DFT results

HSE06 predicts that N_O in orthorhombic barium strontium oxide BaSr₂O₃ in Immm (Wyckoff position 4j (0.5, 0, 0.18)) has a trap level Et − Ev (+/0) of 0.85 eV, a trap depth Ec − Et (+/0) of 3.07 eV, a trap level Et − Ev (0/-) of 2.22 eV and a trap depth Ec − Et (0/-) of 1.71 eV.

r2SCAN+rVV10 with HSE06 band edges gives Se on Zn's site in MgZnSe2 in P3m1 (remark: further charges may be stable) a trap level Et − Ev (2+/+) of 0.30 eV, a trap depth Ec − Et (2+/+) of 2.48 eV, a trap level Et − Ev (+/0) of 0.75 eV, a trap depth Ec − Et (+/0) of 2.02 eV, a trap level Et − Ev (0/2-) of 1.95 eV and a trap depth Ec − Et (0/2-) of 0.83 eV.

HSE06 gives Sb on Ge's site in GeS2 in P42/nmc a trap level Et − Ev (+/0) of 1.27 eV, a trap depth Ec − Et (+/0) of 0.99 eV, a trap level Et − Ev (0/-) of 1.42 eV and a trap depth Ec − Et (0/-) of 0.85 eV.

DD-RSH-CAM gives Hᵢ in tetragonal GeIn₂Se in I4̄2d a trap level Et − Ev (+/0) of 0.55 eV and a trap depth Ec − Et (+/0) of 0.00 eV.

r2SCAN with HSE06 band edges gives Auᵢ in monoclinic Au₂O₁₁Se₄ in C2/c (remark: further charges may be stable) a trap level Et − Ev (3+/2+) of 0.42 eV, a trap depth Ec − Et (3+/2+) of 2.56 eV, a trap level Et − Ev (2+/+) of 0.75 eV and a trap depth Ec − Et (2+/+) of 2.23 eV.

r2SCAN with HSE06 band edges predicts that Fe_Zn in monoclinic O₆Sr₂WZn (remark: further charges may be stable; The perfect crystal gains by a distortion that a defect or a carrier set off in another calculation, so it is probably unstable at 0 K, and these numbers are for the undistorted form) has a trap level Et − Ev (3+/2+) of 1.20 eV, a trap depth Ec − Et (3+/2+) of 3.38 eV, a trap level Et − Ev (2+/+) of 1.37 eV, a trap depth Ec − Et (2+/+) of 3.22 eV, a trap level Et − Ev (+/0) of 3.12 eV and a trap depth Ec − Et (+/0) of 1.46 eV.

r2SCAN with HSE06 band edges predicts that Pm_Ba in apatite-type Ba₅FO₁₂V₃ (Wyckoff 4f, x = 1/3, y = 2/3, z = 0.0) (remark: further charges may be stable; 4f levels left out) has a trap level Et − Ev (+/0) of 4.75 eV.

r2SCAN predicts that Se_N in amorphous Si₂N₂O (site-averaged) (remark: the same calculation in HSE06 failed its lab check in oxides; a learned potential made the glass) has a trap level Et − Ev (2+/+) of -0.41 eV, a trap level Et − Ev (+/0) of 2.31 eV, a trap level Et − Ev (0/-) of 1.80 eV and a trap level Et − Ev (+/-) of 2.05 eV.

PBE0 gives the Ca_Al–C_N pair in wurtzite AlN in P6₃mc a trap level Et − Ev (0/-) of 1.74 eV and a trap level Et − Ev (-/2-) of 3.66 eV.

r2SCAN with HSE06 band edges predicts that V_Hf in monoclinic HfO₇Si₂Sn in C2 (remark: further charges may be stable) has a trap level Et − Ev (0/3-) of 1.67 eV, a trap depth Ec − Et (0/3-) of 2.49 eV, a trap level Et − Ev (3-/4-) of 2.49 eV and a trap depth Ec − Et (3-/4-) of 1.67 eV.

HSE06 predicts that V_F in rhombohedral zinc palladium fluoride ZnPdF₆ in R3̄ has a trap level Et − Ev (+/0) of 1.15 eV and a trap depth Ec − Et (+/0) of 2.71 eV.

r2SCAN with HSE06 band edges gives Hᵢ in orthorhombic potassium sodium sulfide KNaS in Pnma a trap level Et − Ev (+/0) of 2.01 eV and a trap depth Ec − Et (+/0) of 1.60 eV.

r2SCAN+rVV10 with HSE06 band edges gives V_Ag in tetragonal AgIn₃P₂Te₂ in P4̄m2 a trap level Et − Ev (0/-) of 0.05 eV and a trap depth Ec − Et (0/-) of 0.68 eV.

HSE06 predicts that Cr_Ta in B-O₅Ta₂ has a trap level Et − Ev (+/0) of 1.02 eV, a trap depth Ec − Et (+/0) of 3.68 eV, a trap level Et − Ev (0/-) of 1.59 eV, a trap depth Ec − Et (0/-) of 3.11 eV, a trap level Et − Ev (-/2-) of 1.93 eV and a trap depth Ec − Et (-/2-) of 2.77 eV.

DD-RSH-CAM gives Cd_Sn in tetragonal rutile O₂Sn (remark: further charges may be stable) a trap level Et − Ev (0/-) of 1.71 eV, a trap depth Ec − Et (0/-) of 2.44 eV, a trap level Et − Ev (-/2-) of 1.97 eV and a trap depth Ec − Et (-/2-) of 2.18 eV.

DD-RSH-CAM predicts that Pd-site Ce in Nb<sub>2</sub>Pd<sub>3</sub>Se<sub>8</sub> in #55 (at (x, y, z) = (0.14, 0.28, 0), Wyckoff 4g) (remark: further charges may be stable) has a trap level Et − Ev (+/0) of 0.71 eV and a trap depth Ec − Et (+/0) of 0.29 eV.

r2SCAN with HSE06 band edges predicts that F_S in tetragonal strontium sulfide SrS₂ in I4/mcm (remark: further charges may be stable) has a trap level Et − Ev (0/-) of 0.31 eV and a trap depth Ec − Et (0/-) of 2.04 eV.

r2SCAN+rVV10 with HSE06 band edges gives Sb_P in monoclinic ordered Ca₃SbAs₀.₅P₀.₅ in P2₁/c a trap level Et − Ev (+/0) of 0.20 eV and a trap depth Ec − Et (+/0) of 1.50 eV.

PBE0 predicts that the Ta_Hf–Sn_Hf pair in monoclinic HfO₂ in P2₁/c (remark: some electrons of Sn_Hf–Ta_Hf(-2) may be the host's own; some electrons of Sn_Hf–Ta_Hf(-3) may be the host's own) has a trap level Et − Ev (2-/3-) of 5.96 eV.

HSE06 predicts that V_O in rhombohedral F₂La₂OSe in R3̄m (remark: further charges may be stable) has a trap level Et − Ev (-/2-) of 3.61 eV and a trap depth Ec − Et (-/2-) of 0.15 eV.

r2SCAN+rVV10 with HSE06 band edges predicts that F_Se in orthorhombic ordered BaSe₀.₂₅S₀.₇₅ in Cmmm (remark: further charges may be stable) has a trap level Et − Ev (+/0) of 2.96 eV and a trap depth Ec − Et (+/0) of 0.04 eV.

HSE06 predicts that Cl_O in cubic O₈SnTe₃ in Ia3̄ (crystallographic site 48e, x/a = 0.07, y/b = 0.14, z/c = 0.6) has a trap level Et − Ev (+/-) of 3.27 eV and a trap depth Ec − Et (+/-) of 1.39 eV.

HSE06 predicts that Kᵢ in rhombohedral potassium terbium sulfide KTbS₂ in R3̄m (remark: 4f levels left out) has a trap level Et − Ev (+/0) of 3.13 eV and a trap depth Ec − Et (+/0) of 0.06 eV.

HSE06 predicts that Clᵢ in amorphous ZnSnO₃ (site-averaged) (remark: this method failed its lab check; a learned potential made the glass) has a trap level Et − Ev (+/0) of 2.05 eV, a trap depth Ec − Et (+/0) of 0.46 eV, a trap level Et − Ev (0/-) of 1.28 eV, a trap depth Ec − Et (0/-) of 1.22 eV, a trap level Et − Ev (+/-) of 1.66 eV and a trap depth Ec − Et (+/-) of 0.84 eV.

r2SCAN+rVV10 with HSE06 band edges gives Hᵢ in rhombohedral lithium niobium chloride LiNbCl₆ in R3̄ (remark: further charges may be stable; The perfect crystal gains by a distortion that a defect or a carrier set off in another calculation, so it is probably unstable at 0 K, and these numbers are for the undistorted form) a trap level Et − Ev (+/0) of 2.40 eV and a trap depth Ec − Et (+/0) of 0.73 eV.

r2SCAN with HSE06 band edges predicts that C_N in hexagonal Al₅C₃N in P6₃/mmc (remark: further charges may be stable) has a trap level Et − Ev (0/-) of 0.40 eV and a trap depth Ec − Et (0/-) of 1.91 eV.

PBE0 predicts that the Y_Hf–N_O pair in zircon-type HfO₄Si has a trap level Et − Ev (0/-) of 2.39 eV and a trap level Et − Ev (-/2-) of 3.53 eV.

HSE06 predicts that Sm_Ga in rhombohedral Ga₃O₇P in R3m (remark: further charges may be stable; 4f levels left out) has a trap level Et − Ev (2+/0) of 1.22 eV and a trap depth Ec − Et (2+/0) of 4.21 eV.

r2SCAN predicts that the V_O–Hf_La pair in hexagonal La₂O₃ in P3̄m1 has a trap level Et − Ev (3+/2+) of 3.24 eV and a trap level Et − Ev (2+/+) of 3.62 eV.

r2SCAN with HSE06 band edges predicts that interstitial Ti in Ba2TiO4 in P21/c has a trap level Et − Ev (2-/3-) of 5.66 eV and a trap depth Ec − Et (2-/3-) of 0.08 eV.

DD-RSH-CAM predicts that Atᵢ in triclinic At₄GeO₁₂ in P1̄ has a trap level Et − Ev (5+/4+) of 1.02 eV and a trap depth Ec − Et (5+/4+) of 3.08 eV.

r2SCAN+rVV10 with HSE06 band edges predicts that F_Te in tetragonal copper cadmium tin telluride Cu₂CdSnTe₄ in I4̄2m has a trap level Et − Ev (+/-) of 0.34 eV and a trap depth Ec − Et (+/-) of 0.36 eV.